Calculated properties

derived from r2SCAN, and from the RPA on the lowest face (on RPBE's orbitals, with r2SCAN's relaxation) gives In2Te (P-3m1) a KIc (Griffith, RPA) of 0.16 MPa √m.